DFT results

orthorhombic YIrC<sub>2</sub> (Amm2) | DFT-r2SCAN | energy of formation -0.39 eV per atom
orthorhombic HfTa<sub>2</sub>Ir<sub>3</sub>Ge<sub>3</sub> (Imm2) | DFT-PBE | energy of formation -0.62 eV per atom
monoclinic KB<sub>2</sub>F<sub>7</sub> (C2) | r2SCAN+rVV10 | energy of formation -3.15 eV per atom
cubic Cd<sub>2</sub>ZnGe (F-43m) | BLYP | energy of formation 0.24 eV per atom
antiperovskite Sc3AlC (Pm-3m) | DFT-PBEsol | energy of formation -0.63 eV per atom
tetragonal LaPdSi (I4<sub>1</sub>md) | DFT-r2SCAN | energy of formation -0.99 eV per atom
monoclinic K<sub>2</sub>Hf(BO<sub>3</sub>)<sub>2</sub> (P2<sub>1</sub>/m) | DFT-r2SCAN | energy of formation -2.83 eV per atom
orthorhombic OsSe<sub>2</sub> (Pnnm) | DFT-PBE (remark: doubtful: it includes the strain energy of another functional's geometry) | energy of formation -0.16 eV per atom [experiment: OsSe2 (Pa-3): formation enthalpy = -120.1 kJ/mol (298.15 K)]
NiAs-type AlAs | DFT-r2SCAN | energy of formation -0.31 eV per atom [experiment: AlAs (F-43m): formation enthalpy = -116.3 kJ/mol (298.15 K)]
monoclinic Ag<sub>3</sub>Ir(CN)<sub>6</sub> (Cm) | DFT-r2SCAN | energy of formation 0.35 eV per atom
hexagonal TiNbAlC (P-6m2) | SevenNet-l3i5 (machine-learned potential) | energy of formation -0.68 eV per atom
cubic IrN (F-43m) | DFT-r2SCAN | energy of formation 0.75 eV per atom